Calculations on the neutral cadmium vacancy in ordered Cd0.25Zn0.75Te in P-4m2 (32-atom supercell) with HSE06 yield a computed E_gap (HOMO-LUMO) of 0.000 eV.
Calculations on I substituting for Se (site 2 of 2) in Cu2CdSnSSe3 in Cm (1 in 12) with HSE06 yield a computed E_gap (HOMO-LUMO) of 0.000 eV.
Calculations on a bismuth dopant on a selenium site (site 1 of 2) in Cu3PS2Se2 in Pmn2_1 (1 out of 8) with r2SCAN yield a computed E_gap (HOMO-LUMO) of 0.035 eV.
Calculations on a vanadium dopant on a tantalum site (13-fold site) in a sheet of Ta2S (V doping level: 12.5%) with PBEsol yield a computed E_gap (HOMO-LUMO) of 0.000 eV.